Rh7 Sn6 Zr4 [Im-3m] | r²SCAN (remark: metallic, and in good metals electrons carry most of the heat) | B/G ratio 2.03 | speed of longitudinal sound waves 5.30 km/s | shear wave velocity 2.89 km/s | mean sound speed 3.22 km/s | Debye characteristic temperature 364 K | minimum lattice thermal conductivity 0.89 W/mK
gillespite-type SrCrSi4O10 | r2SCAN+U | B/G ratio 2.62 | speed of longitudinal sound waves 6.88 km/s | shear wave velocity 3.46 km/s | mean sound speed 3.88 km/s | Debye characteristic temperature 484 K | minimum lattice thermal conductivity 1.3 W/mK
Cu1 O7 P2 Zn1 [P-1] | r²SCAN | B/G ratio 2.36 | speed of longitudinal sound waves 6.83 km/s | shear wave velocity 3.55 km/s | mean sound speed 3.98 km/s | Debye characteristic temperature 535 K | minimum lattice thermal conductivity 1.6 W/mK
Al1 Bi2 Fe1 O6 [R3] | r2SCAN+U | B/G ratio 2.30 | speed of longitudinal sound waves 4.77 km/s | shear wave velocity 2.50 km/s | mean sound speed 2.80 km/s | Debye characteristic temperature 365 K | minimum lattice thermal conductivity 1.0 W/mK
Sr2PdAl3 [P63/mmc] | r²SCAN (remark: metallic, and in good metals electrons carry most of the heat) | B/G ratio 1.52 | speed of longitudinal sound waves 4.85 km/s | shear wave velocity 2.87 km/s | mean sound speed 3.18 km/s | Debye characteristic temperature 335 K | minimum lattice thermal conductivity 0.74 W/mK
Co1 Ga1 Ni1 O4 [P4122] | r2SCAN+U | B/G ratio 2.23 | speed of longitudinal sound waves 7.36 km/s | shear wave velocity 3.90 km/s | mean sound speed 4.36 km/s | Debye characteristic temperature 609 K | minimum lattice thermal conductivity 1.9 W/mK
NiCo(TeO3)2 [C2] | r2SCAN+U | B/G ratio 2.12 | speed of longitudinal sound waves 3.81 km/s | shear wave velocity 2.05 km/s | mean sound speed 2.29 km/s | Debye characteristic temperature 281 K | minimum lattice thermal conductivity 0.75 W/mK
Co2 Ni5 [C2/c] | r²SCAN (remark: metallic, and in good metals electrons carry most of the heat) | B/G ratio 2.46 | speed of longitudinal sound waves 6.08 km/s | shear wave velocity 3.12 km/s | mean sound speed 3.50 km/s | Debye characteristic temperature 475 K | minimum lattice thermal conductivity 1.4 W/mK